Simulation summary

r²SCAN+rVV10 predicts that C$_{14}$H$_{34}$CuN$_4$O$_{18}$S$_2$ in P$\bar{1}$ has an opposite-spin valence band edge below the VBM of 0.59 eV and an energy separation between the spin-up and spin-down conduction band minima of 1.75 eV.

r²SCAN+rVV10 gives cesium silver uranium sulfide (Cs$_2$AgU$_2$S$_6$) in C2/m an opposite-spin valence band edge below the VBM of 1.11 eV and an energy separation between the spin-up and spin-down conduction band minima of 0.95 eV.

r²SCAN+U gives Ca$_6$AlCr$_3$Si$_6$O$_{24}$ in C2/c an opposite-spin valence band edge below the VBM of 0.05 eV and an energy separation between the spin-up and spin-down conduction band minima of 0.04 eV.

r²SCAN+U gives barium iron chromium oxide (BaFeCr$_2$O$_8$) in C2/m an opposite-spin valence band edge below the VBM of 1.40 eV and an energy separation between the spin-up and spin-down conduction band minima of 0.32 eV.

r²SCAN+rVV10 gives C$_{16}$H$_{26}$Cl$_2$CoN$_2$O$_2$ in P$\bar{1}$ an opposite-spin valence band edge below the VBM of 0.05 eV and an energy separation between the spin-up and spin-down conduction band minima of 1.64 eV.

r²SCAN+U gives chromium rhenium oxide (Cr$_2$ReO$_6$) in P4$_2$/mnm an opposite-spin valence band edge below the VBM of 1.49 eV and an energy separation between the spin-up and spin-down conduction band minima of 0.61 eV.

r²SCAN+rVV10 predicts that Y6IrI10 in #2 has an opposite-spin valence band edge below the VBM of 0.09 eV and an energy separation between the spin-up and spin-down conduction band minima of 0.64 eV.

r²SCAN+U predicts that actinium chromium plutonium oxide (AcCrPuO$_6$) in P$\bar{3}$1c has an opposite-spin valence band edge below the VBM of 1.02 eV and an energy separation between the spin-up and spin-down conduction band minima of 0.89 eV.

r²SCAN+U predicts that AgCuNi2F8 in Cmmm has an opposite-spin valence band edge below the VBM of 0.30 eV and an energy separation between the spin-up and spin-down conduction band minima of 3.81 eV.

r2SCAN meta-GGA gives potassium protactinium uranium oxide (K$_4$Pa$_3$UO$_{12}$) in Im$\bar{3}$m an opposite-spin valence band edge below the VBM of 1.66 eV and an energy separation between the spin-up and spin-down conduction band minima of 0.02 eV.

r²SCAN+U gives lithium titanium oxide (LiTiO$_2$) in P$\bar{1}$ an opposite-spin valence band edge below the VBM of 0.13 eV and an energy separation between the spin-up and spin-down conduction band minima of 0.03 eV.

r2SCAN meta-GGA gives samarium gadolinium vanadium oxide (SmGdV$_2$O$_8$) in I$\bar{4}$m2 an opposite-spin valence band edge below the VBM of 0.01 eV and an energy separation between the spin-up and spin-down conduction band minima of 0.06 eV.